Calculated properties

PET-OMAD-S (machine-learned potential) run on SnNb₆Sb (space group Pm-3) finished: bulk modulus = 160 GPa
r2SCAN meta-GGA run on NaRaNiGe (space group Cmcm) finished: share of sunlight that a flat surface absorbs = 43 %, plasmonic quality −ε1/ε2 at 633 nm = 0.61, reflectance at 633 nm = 54 %, transmittance of daylight through a film 10 nm thick = 56 %, contrast of the reflectance between polarisations at 633 nm = 4 points, mean ε2 of the transitions between bands from 800 to 2500 nm = 27.2
r2SCAN meta-GGA run on indium monosulfide (space group R-3m) finished: net magnetic moment = 0.00 μB per atom
r2SCAN meta-GGA run on iron(II) sulfide (space group Pnma) finished: density = 3.79 g/cm³, cohesive energy = 4.31 eV/atom, states at Fermi level = 0.508 per eV per atom [experiment: FeS (NiAs type, P63/mmc): cohesive energy = 4.14 eV per atom; FeS (troilite, P-62c): density = 4.83 g/cm³]
r2SCAN meta-GGA run on ThBiSb (space group I4/mmm) finished: resistivity at 300 K = 16.3 μΩ cm
r2SCAN meta-GGA run on AgBaAs (space group P6₃/mmc) finished: elastic constant C44 = 28.74 GPa, Poisson's ratio (Hill average) = 0.234, longitudinal speed of sound in a polycrystal = 3.833 km/s, transverse speed of sound in a polycrystal = 2.260 km/s, elastic Debye temperature = 246.1 K
HSE06 hybrid DFT run on YLiSiO₄ (space group Pbcn) finished: net magnetic moment = 0.00 μB per atom
DFT (PBE) run on NiCr2O7 (space group P21) finished: density = 2.97 g/cm³, energy above competing phases = -12 meV/atom, cohesive energy = 5.03 eV/atom
HSE06 hybrid DFT run on Mg₂LiNCl₂ (space group P-3m1) finished: calculated least direct gap = 4.08 eV
PBE+D3(BJ) run on hafnium ditelluride, ultrathin sheet, bilayer, one layer rotated by 180°, Te directly above Hf finished: density of states within about 0.2 eV of the Fermi level = 0.286 states/eV per atom, binding energy of the two layers = 0.449 J/m²
r²SCAN+U run on CrPbF₄ (space group P4/mbm) (remark: the magnetic order is undecided) finished: largest atomic moment = 3.08 μB, magnetisation = 0.51 T, lead of parallel spins over the best other order = 0.0 meV per magnetic atom
r2SCAN meta-GGA run on Ti3Re3Si2B (space group Pm) finished: net magnetic moment = 0.00 μB per atom